1. Cr1 S4 Te1 [#10]: r²SCAN+rVV10 monolayer WF 5.79 eV, single-layer total magnetization 2.03 μB per formula unit, monolayer thickness excluding van der Waals radii 2.89 angstrom, bulk interlayer spacing 5.69 angstrom, minimum interlayer atom–atom distance 3.47 angstrom